Computed values

| compound | space group | case | functional | remark | γ_surf [J m⁻²] |
|---|---|---|---|---|---|
| Mg3MoO6 | R3 | (10-17) facet | DFT-r2SCAN | - | 1.1 |
| AsGaIn4Sb4 | Imm2 | (010) facet, film 9.0 angstroms in thickness | HISS | doubtful: it includes the strain energy of another functional's geometry | 0.5 |